Simulation summary

compound & symmetry & theory & volume of the conventional unit cell (hexagonal axes) [Å³] & number of atoms in the cell & volume per atom [Å³] \\
\hline
ZnLaAg2 & R-3m & SCAN+rVV10 & 265.1 & 12 & 22.09 \\